Computed values

compound; symmetry; theory; remark; result
Al3Fe2; P-3m1, trigonal; DFT (PBEsol); not the ground state; total magnetic moment per formula unit 3.27 μB
AuCAs; Pm; r2SCAN+rVV10; -; total magnetic moment 0.00 μB/formula unit